wurtzite gallium monophosphide, P self-interstitial (P_i), in the growth regime where the defect forms most readily / r2SCAN with HSE06 band edges / formation energy with Fermi level at valence band top (charge +3) 3.24 eV / formation energy with Fermi level at valence band top (charge +2) 3.23 eV / formation energy with Fermi level at valence band top (charge +1) 2.90 eV / formation energy with Fermi level at valence band top (charge 0) 3.60 eV / formation energy with Fermi level at valence band top (charge -1) 4.76 eV
sinoite (disilicon dinitride oxide), Sc replacing Si (ScSi), in the growth regime where the defect forms most readily / r2SCAN with HSE06 band edges (remark: further charges may be stable) / formation energy with Fermi level at valence band top (charge 0) 4.40 eV / formation energy with Fermi level at valence band top (charge -1) 5.79 eV / formation energy with Fermi level at valence band top (charge -2) 12.59 eV
V2O5 (vanadia) in Pnma, no. 62, interstitial Li atom (Li_i), in equilibrium with the competing phases the host would decompose into / r2SCAN+rVV10 with HSE06 band edges (remark: further charges may be stable) / formation energy with Fermi level at valence band top (charge +1) -2.43 eV / formation energy with Fermi level at valence band top (charge 0) 0.65 eV
BaZnPF in P4/nmm, Zn vacancy, in the growth that favours it most / r2SCAN with HSE06 band edges / formation energy with Fermi level at valence band top (charge +2) 1.66 eV / formation energy with Fermi level at valence band top (charge +1) 2.70 eV / formation energy with Fermi level at valence band top (charge 0) 1.92 eV / formation energy with Fermi level at valence band top (charge -2) 2.43 eV
In2S3 in I41/amd, O on S's site, site 16h at 0 0.01 0.08, in the growth that favours it most / r2SCAN with HSE06 band edges / formation energy with Fermi level at valence band top (charge 0) 0.60 eV
CuAlBr4 (cuprous aluminum tetrabromide) in P-42c, no. 112, antisite Al on the Cu sublattice (AlCu), in equilibrium with the competing phases the host would decompose into / r2SCAN+rVV10 with HSE06 band edges (remark: further charges may be stable) / formation energy with Fermi level at valence band top (charge +2) 0.57 eV / formation energy with Fermi level at valence band top (charge +1) 2.19 eV / formation energy with Fermi level at valence band top (charge 0) 3.82 eV
pyrite-type ruthenium diselenide, O replacing Se (OSe), in the growth regime where the defect forms most readily / r2SCAN with HSE06 band edges (remark: further charges may be stable) / formation energy with Fermi level at valence band top (charge +4) 0.59 eV / formation energy with Fermi level at valence band top (charge +3) 0.73 eV / formation energy with Fermi level at valence band top (charge +1) 1.52 eV / formation energy with Fermi level at valence band top (charge 0) 1.88 eV
Ba2CaAl2As4 in C2/m, no. 12, Li replacing Ca (LiCa), in the growth regime where the defect forms most readily / r2SCAN+rVV10 with HSE06 band edges / formation energy with Fermi level at valence band top (charge +1) 1.60 eV / formation energy with Fermi level at valence band top (charge 0) 1.40 eV / formation energy with Fermi level at valence band top (charge -1) 1.44 eV
BiScS3 in P21/m, no. 11, Bi self-interstitial (Bi_i), in the growth regime where the defect forms most readily / r2SCAN+rVV10 with HSE06 band edges (remark: further charges may be stable) / formation energy with Fermi level at valence band top (charge +3) -2.28 eV / formation energy with Fermi level at valence band top (charge +2) -0.59 eV / formation energy with Fermi level at valence band top (charge +1) 1.17 eV / formation energy with Fermi level at valence band top (charge 0) 2.96 eV
stillwellite-type LBGO in P31, no. 144, F replacing O (FO), Wyckoff position 3a at (0.55, 0.39, 0.66), chemical potentials most favourable to the defect / r2SCAN with HSE06 band edges / formation energy with Fermi level at valence band top (charge +1) -2.09 eV / formation energy with Fermi level at valence band top (charge 0) 1.75 eV / formation energy with Fermi level at valence band top (charge -1) 4.50 eV
monoclinic ZrO2 in P21/c, Se on O's site, site 4e at 0.43 0.17 0.66, in the growth that favours it most / r2SCAN with HSE06 band edges (remark: further charges may be stable) / formation energy with Fermi level at valence band top (charge -2) 13.39 eV
PtSnSe in Pca21, Pt vacancy, in the growth that favours it most / r2SCAN with HSE06 band edges (remark: further charges may be stable) / formation energy with Fermi level at valence band top (charge 0) 2.10 eV / formation energy with Fermi level at valence band top (charge -1) 2.75 eV / formation energy with Fermi level at valence band top (charge -2) 3.58 eV / formation energy with Fermi level at valence band top (charge -3) 4.56 eV
cubic aluminium nitride in F-43m, no. 216, Ti replacing Al (TiAl), in the growth regime where the defect forms most readily / r2SCAN with HSE06 band edges (remark: further charges may be stable) / formation energy with Fermi level at valence band top (charge +1) -1.68 eV
Hg2ZnTe3 in Cc, no. 9, N replacing Te (NTe), Wyckoff position 4a at (0.12, 0.43, 0.36), chemical potentials most favourable to the defect / r2SCAN+rVV10 with HSE06 band edges / formation energy with Fermi level at valence band top (charge +1) 4.49 eV / formation energy with Fermi level at valence band top (charge 0) 3.73 eV / formation energy with Fermi level at valence band top (charge -1) 3.74 eV
CdBeTe2 in I-42d, no. 122, vacant Cd site (VCd), in the growth regime where the defect forms most readily / r2SCAN+rVV10 with HSE06 band edges / formation energy with Fermi level at valence band top (charge +2) 1.83 eV / formation energy with Fermi level at valence band top (charge -1) 2.02 eV / formation energy with Fermi level at valence band top (charge -2) 2.89 eV
monoclinic aluminum orthoniobate in C2/m, no. 12, Al self-interstitial (Al_i), in the growth regime where the defect forms most readily / r2SCAN with HSE06 band edges / formation energy with Fermi level at valence band top (charge +3) -7.39 eV / formation energy with Fermi level at valence band top (charge +2) -3.87 eV / formation energy with Fermi level at valence band top (charge +1) -0.22 eV / formation energy with Fermi level at valence band top (charge 0) 3.95 eV / formation energy with Fermi level at valence band top (charge -1) 9.53 eV
Ba2ZnSi2O7 in C2/c, no. 15, K replacing Ba (KBa), in the growth regime where the defect forms most readily / r2SCAN with HSE06 band edges (remark: further charges may be stable) / formation energy with Fermi level at valence band top (charge 0) 1.60 eV / formation energy with Fermi level at valence band top (charge -1) 2.85 eV
Cs3B6H12Se4Br in P63mc, Ba on Cs's site, in equilibrium with the phases into which the crystal would decompose / r2SCAN with HSE06 band edges / formation energy with Fermi level at valence band top (charge +1) -0.73 eV / formation energy with Fermi level at valence band top (charge 0) 3.72 eV / formation energy with Fermi level at valence band top (charge -1) 7.83 eV
alpha-BeI2 in Ibam, Ga on Be's site, in equilibrium with the phases into which the crystal would decompose / r2SCAN+rVV10 with HSE06 band edges / formation energy with Fermi level at valence band top (charge +1) -0.59 eV / formation energy with Fermi level at valence band top (charge 0) 1.52 eV / formation energy with Fermi level at valence band top (charge -1) 3.84 eV
ordered Ge0.25Si0.75O2 in P3221, no. 154, interstitial H atom (H_i), in the growth regime where the defect forms most readily / r2SCAN with HSE06 band edges / formation energy with Fermi level at valence band top (charge 0) 2.61 eV / formation energy with Fermi level at valence band top (charge -1) 7.08 eV
Ga7BN8 in Cm, B vacancy, in the growth that favours it most / r2SCAN with HSE06 band edges / formation energy with Fermi level at valence band top (charge -2) 7.41 eV / formation energy with Fermi level at valence band top (charge -3) 9.53 eV
BaSi6ON8 in Imm2, no. 44, antisite O on the N sublattice (ON), 4c site at fractional coordinates (0.23, 0, 0.44), growth optimized for forming this defect / r2SCAN with HSE06 band edges / formation energy with Fermi level at valence band top (charge +1) -2.67 eV / formation energy with Fermi level at valence band top (charge -1) 6.68 eV
ordered Mg0.5Zn0.5Se in Pmn21, no. 31, F replacing Se (FSe), Wyckoff position 2a at (0, 0.1, 0.62), chemical potentials most favourable to the defect / r2SCAN+rVV10 with HSE06 band edges / formation energy with Fermi level at valence band top (charge +1) -0.28 eV / formation energy with Fermi level at valence band top (charge -1) 4.39 eV
Cu2MoSe4 in P-42m, no. 111, Cu self-interstitial (Cu_i), in the growth regime where the defect forms most readily / r2SCAN+rVV10 with HSE06 band edges / formation energy with Fermi level at valence band top (charge +1) 0.07 eV / formation energy with Fermi level at valence band top (charge 0) 1.23 eV
β-TeO2 in Pbca, interstitial H, in the growth that favours it most / r2SCAN+rVV10 with HSE06 band edges (remark: further charges may be stable) / formation energy with Fermi level at valence band top (charge +1) -1.22 eV / formation energy with Fermi level at valence band top (charge -1) 4.56 eV
ordered ZnTe0.5Se0.5 in I-42d, no. 122, Al replacing Zn (AlZn), in the growth regime where the defect forms most readily / r2SCAN+rVV10 with HSE06 band edges / formation energy with Fermi level at valence band top (charge +1) -0.96 eV / formation energy with Fermi level at valence band top (charge 0) 1.30 eV / formation energy with Fermi level at valence band top (charge -1) 3.66 eV
MoS2 (molybdenum(IV) sulfide) in P63/mmc, no. 194, Cl replacing S (ClS), in the growth regime where the defect forms most readily / r2SCAN+rVV10 with HSE06 band edges (remark: further charges may be stable; The perfect crystal gains by a distortion that a defect or a carrier set off in another calculation, so it is probably unstable at 0 K, and these numbers are for the undistorted form) / formation energy with Fermi level at valence band top (charge +1) 0.47 eV / formation energy with Fermi level at valence band top (charge -1) 3.34 eV
HoCuS2 in Pnma, no. 62, Mg replacing Ho (MgHo), in the growth regime where the defect forms most readily / r2SCAN with HSE06 band edges (remark: further charges may be stable) / formation energy with Fermi level at valence band top (charge +1) 1.87 eV / formation energy with Fermi level at valence band top (charge -1) 1.29 eV
Ba4RhSbO8 in Cmmm, Sb vacancy, in the growth that favours it most / r2SCAN with HSE06 band edges (remark: further charges may be stable) / formation energy with Fermi level at valence band top (charge -3) 5.51 eV / formation energy with Fermi level at valence band top (charge -4) 7.50 eV / formation energy with Fermi level at valence band top (charge -5) 9.74 eV
YWN3 in C2/c, no. 15, N self-interstitial (N_i), in the growth regime where the defect forms most readily / r2SCAN with HSE06 band edges (remark: further charges may be stable) / formation energy with Fermi level at valence band top (charge +3) 0.28 eV / formation energy with Fermi level at valence band top (charge +2) 1.25 eV / formation energy with Fermi level at valence band top (charge +1) 2.19 eV / formation energy with Fermi level at valence band top (charge 0) 3.61 eV / formation energy with Fermi level at valence band top (charge -1) 5.43 eV / formation energy with Fermi level at valence band top (charge -2) 8.73 eV
RhSbSe in P213, Br on Se's site, in the growth that favours it most / r2SCAN with HSE06 band edges (remark: further charges may be stable) / formation energy with Fermi level at valence band top (charge +1) 0.40 eV / formation energy with Fermi level at valence band top (charge 0) 1.54 eV
ordered In1.5Ga0.5O3 in R-3, no. 148, O self-interstitial (O_i), in the growth regime where the defect forms most readily / r2SCAN with HSE06 band edges / formation energy with Fermi level at valence band top (charge +1) 1.76 eV / formation energy with Fermi level at valence band top (charge 0) 2.84 eV / formation energy with Fermi level at valence band top (charge -1) 6.14 eV / formation energy with Fermi level at valence band top (charge -2) 8.61 eV